Calculations on AlGaB₄ (aluminum gallium boride) (Fmm2) with r²SCAN yield a unit cell volume of 859.3 Å³ and a number of formula units Z of 16.
With GGA-PBE, we obtain for ordered Ta₀.₅Nb₀.₅C (R3̄m) a conventional cell volume (hexagonal axes, 12 atoms) of 135.2 Å³.
With GGA-PBE, we obtain for Ca2AuBi (P4/mmm) a volume of the conventional unit cell of 110.0 Å³, a number of atoms in the cell of 4 and a volume per atom of 27.50 Å³.
Calculations on SnIn₂Se₄ (tin indium selenide) (R3̄m) with LDA yield a cell volume V (hexagonal axes, 21 atoms) of 523.7 Å³ and a volume per atom of 24.94 Å³.
With r²SCAN, we obtain for NaFeS₂ (sodium iron sulfide) (R3̄m) a volume of the conventional unit cell (hexagonal axes, 12 atoms) of 219.7 Å³.
Calculations on NiGa₂Te₄ (nickel gallium telluride) (P3̄m1) with r²SCAN+rVV10 yield a unit cell volume (Z = 1) of 197.5 Å³ and a volume per atom of 28.21 Å³.
Calculations on Na₉Ga₄ intermetallic (Cmcm) with MACE-MPA-0 (machine-learned potential) yield a unit cell volume (52 atoms) of 1381 Å³ and a volume per atom of 26.56 Å³.
With r²SCAN+rVV10, we obtain for Y₂GeAt₂ (R3̄m) a conventional cell volume (hexagonal axes) of 507.9 Å³ and a number of formula units Z of 3.
Calculations on CsKTlTaSe₄ (I222) with MACE-MPA-0+D3(BJ) (machine-learned potential) yield a cell volume V of 527.8 Å³ and a number of atoms in the cell of 16.
With r²SCAN, we obtain for Nd₂TcN₃ (neodymium technetium nitride) (Immm) a conventional cell volume (12 atoms) of 176.9 Å³.
Calculations on Ni₄Al₃Si₅ (nickel aluminum silicide) (P4̄3m) with r²SCAN yield a cell volume V of 161.6 Å³ and a number of formula units Z of 1.
With GGA-PBEsol, we obtain for KRhO2 (R-3m) a unit cell volume (hexagonal axes, 12 atoms) of 148.4 Å³.
Calculations on ordered MnS₀.₂₅Te₀.₇₅ (R3m) with PET-OMat-S (machine-learned potential) (remark: not the ground state) yield a cell volume (hexagonal axes) of 702.6 Å³ and a number of atoms in the cell of 24.
Calculations on Mg₃CuO₄ (magnesium copper oxide) (Cmmm) with MACE-MPA-0 (machine-learned potential) yield a unit cell volume (Z = 2) of 155.7 Å³.
Calculations on LaRhSe₃ (lanthanum rhodium selenide) (Pnma) with r²SCAN yield a unit cell volume (Z = 4) of 446.0 Å³ and a volume per atom of 22.30 Å³.
With PET-OMat-S (machine-learned potential), we obtain for VPd5Zn (P4/mmm) a cell volume V of 109.5 Å³ and a number of formula units Z of 1.
Calculations on α-titanium with BEEF-vdW yield a unit cell volume (2 atoms) of 34.66 Å³.
Calculations on Ba₂CaH₂Te₂ (I4/mmm) with r²SCAN yield a volume of the conventional unit cell (Z = 2) of 423.6 Å³.
With GGA-PBEsol, we obtain for InAl2P2N (P3m1) a unit cell volume (6 atoms) of 110.8 Å³ and a volume per atom of 18.46 Å³.
With GGA-PBE, we obtain for CuAl intermetallic (P4/mmm) a volume of the conventional unit cell of 27.13 Å³, a number of formula units Z of 1 and a volume per atom of 13.57 Å³.
With BLYP, we obtain for VCu (Pm-3m) a unit cell volume (2 atoms) of 27.13 Å³.
With PET-MAD-S 1.6 (machine-learned potential), we obtain for Pb₅STe₄ (C2/m) a unit cell volume of 666.0 Å³ and a number of formula units Z of 2.
With PET-OMAD-S (machine-learned potential), we obtain for ordered PtTe₁.₅Se₀.₅ (Pmc2₁) a conventional cell volume (12 atoms) of 281.5 Å³.
Calculations on Sr₂MnGe₃(PO₄)₆ (P1̄) with r²SCANh yield a cell volume V of 423.4 Å³ and a number of atoms in the cell of 36.
With r²SCAN, we obtain for In₃NbTe₂ (indium niobium telluride) (I4/mmm) a unit cell volume (12 atoms) of 350.5 Å³.
Calculations on Zn4BeS5 (I-4m2) with r²SCAN yield a unit cell volume (20 atoms) of 369.6 Å³ and a volume per atom of 18.48 Å³.
With LDA, we obtain for GaIn₂Sb₂As (P3m1) a cell volume (Z = 1) of 177.7 Å³.
Calculations on FeRhO₂(OH)₂ (R3m) with r²SCAN+rVV10 yield a unit cell volume (hexagonal axes, Z = 3) of 220.8 Å³.
Calculations on Sr2MgWO6 (C2/m) with r²SCAN yield a cell volume V (Z = 2) of 247.4 Å³ and a volume per atom of 12.37 Å³.
With r²SCAN, we obtain for ZrTi2GeO8 (Cm) a cell volume (Z = 2) of 286.8 Å³.
Calculations on BiMoO4 (Cmc21) with r²SCAN+rVV10 yield a conventional cell volume (Z = 4) of 310.8 Å³.
Calculations on Cd₂ZnSe₃ (cadmium zinc selenide) (I4̄m2) with r²SCAN yield a volume of the unit cell (12 atoms) of 319.4 Å³.